First-principles data

an amorphous GeO1.71N0.19/GaN gate stack was studied in r²SCAN with hybrid band edges (remark: a learned potential made the glass), where its hole barrier equals 1.952 eV.

an amorphous Hf0.7Si0.3O2/GaN gate stack was studied in r²SCAN with hybrid band edges (remark: a learned potential made the glass), where its hole barrier equals 1.162 eV.

Within r²SCAN with HSE06 band edges, Sr3W/amorphous ZrO2 (remark: a learned potential made the glass; doubtful) is found to have a hole barrier of 4.316 eV.

Within r²SCAN with hybrid band edges, amorphous Zr0.8Be0.2O1.8 on GaN (remark: a learned potential made the glass) is found to have a hole barrier of 1.048 eV.

an Im-3m Ta(110)/R-3m Bi2Se3(0001) stack was studied in r²SCAN+rVV10 with HSE06 band edges (remark: this method failed a lab check: a barrier's change between two metals on one substrate), where its hole barrier equals 0.822 eV.

Fm-3m Cu(110) on I23 Bi12GeO20(110) was studied in r²SCAN+rVV10 with HSE06 band edges (remark: this method failed a lab check: a barrier's change between two metals on one substrate), where its hole barrier equals 2.32 eV.

amorphous Ho0.9Si0.1O1.55 on GaN was studied in r²SCAN with hybrid band edges (remark: a learned potential made the glass; 4f levels left out), where its hole barrier equals 0.992 eV.

crystalline TaTiN2/amorphous HfSiO4, with 7 O/nm² at the interface was studied in r²SCAN with HSE06 band edges (remark: a learned potential made the glass; doubtful), where its hole barrier equals 3.587 eV.

crystalline AlTa/amorphous ZrO2 was studied in r²SCAN with HSE06 band edges (remark: a learned potential made the glass; doubtful), where its hole barrier equals 3.967 eV.

Within r²SCAN with HSE06 band edges, AlFe on amorphous HfO2 (remark: a learned potential made the glass; doubtful) is found to have a hole barrier of 4.362 eV.